Simulation summary

1. PbTiO3 (100) [Pm-3m]/ZrSe2 (0001) [P-3m1] heterostructure: r2SCAN+rVV10 with HSE06 band edges valence offset (film less substrate) -0.45 eV, conduction offset (film less substrate) 1.41 eV
2. PbTe (110) [Fm-3m]/CsPbCl3 (110) [Pm-3m] heterostructure: r2SCAN+rVV10 with HSE06 band edges valence offset (film less substrate) 0.673 eV, conduction offset (film less substrate) -0.494 eV
3. ZnGeAs2 (110) [I-42d]/ZnSe (110) [F-43m] heterostructure: r2SCAN+rVV10 (remark: not checked against measurements) valence offset (film less substrate) 0.89 eV, conduction offset (film less substrate) -0.29 eV
4. Li2O (111) [Fm-3m]/MnTiO3 (0001) [R-3] heterostructure: r2SCAN+rVV10 with HSE06 band edges valence offset (film less substrate) -1.23 eV, conduction offset (film less substrate) 2.08 eV
5. CaF2 (110) [Fm-3m]/CeO2 (110) [Fm-3m] heterostructure, fit 2: r2SCAN+rVV10 with HSE06 band edges valence offset (film less substrate) -2.58 eV, conduction offset (film less substrate) 3.43 eV
6. MoSe2 (0001) [P6_3/mmc]/ZrSiO4 (100) [I4_1/amd] heterostructure: r2SCAN+rVV10 with HSE06 band edges valence offset (film less substrate) 3.29 eV, conduction offset (film less substrate) -1.80 eV
7. Bi2MoO6 (110) [Pca2_1]/KN3 (112) [I4/mcm] heterostructure: r2SCAN+rVV10 with HSE06 band edges valence offset (film less substrate) -1.02 eV, conduction offset (film less substrate) -3.50 eV
8. InGaAs2 (100) [P-4m2] [zincblende (110)]/RbTbSe2 (10-14) [R-3m] heterostructure: r2SCAN+rVV10 with HSE06 band edges (remark: 4f levels left out) valence offset (film less substrate) 0.79 eV, conduction offset (film less substrate) -1.19 eV
9. R-3m NaRhO2(0001) on R3m MoS2(0001): r2SCAN+rVV10 with HSE06 band edges valence offset (film less substrate) -0.00465 eV, conduction offset (film less substrate) 1.83 eV
10. CaIn2P2 (0001) [P6_3/mmc]/Li2CN2 (101) [I4/mmm] heterostructure: r2SCAN+rVV10 with HSE06 band edges valence offset (film less substrate) 2.78 eV, conduction offset (film less substrate) -1.00 eV
11. P63/mmc MoS2(0001) on I-42d CuInTe2(103): r2SCAN+rVV10 with HSE06 band edges valence offset (film less substrate) -0.70 eV, conduction offset (film less substrate) -0.08 eV
12. RbYS2 (10-14) [R-3m]/InP (110) [F-43m] heterostructure: r2SCAN+rVV10 with HSE06 band edges valence offset (film less substrate) -1.00 eV, conduction offset (film less substrate) 0.835 eV
13. GeS (100) [Pnma]/MgS (100) [Fm-3m] heterostructure: r2SCAN+rVV10 with HSE06 band edges valence offset (film less substrate) 1.08 eV, conduction offset (film less substrate) -1.07 eV
14. Bi2TeO5 (100) [Aem2]/MoS2 (0001) [R3m] heterostructure: r2SCAN+rVV10 with HSE06 band edges valence offset (film less substrate) -0.47 eV, conduction offset (film less substrate) 1.20 eV
15. TiPtSn (100) [F-43m]/CaCl2 (010) [Pnnm] heterostructure: r2SCAN+rVV10 with HSE06 band edges valence offset (film less substrate) 3.99 eV, conduction offset (film less substrate) -1.85 eV
16. Fm-3m Li2S(110) on R-3m RbErS2(10-14), fit 2: r2SCAN+rVV10 with HSE06 band edges (remark: 4f levels left out) valence offset (film less substrate) -0.323 eV, conduction offset (film less substrate) 0.839 eV
17. VFeSb (110) [F-43m]/HfZrO4 (101) [P-1] [baddeleyite (-101)] heterostructure: r2SCAN+rVV10 with HSE06 band edges valence offset (film less substrate) 3.33 eV, conduction offset (film less substrate) -0.60 eV
18. SrSb2O6 (11-20) [P-31m]/TiS3 (10-1) [P2_1/m] heterostructure: r2SCAN+rVV10 with HSE06 band edges valence offset (film less substrate) -3.40 eV, conduction offset (film less substrate) 0.37 eV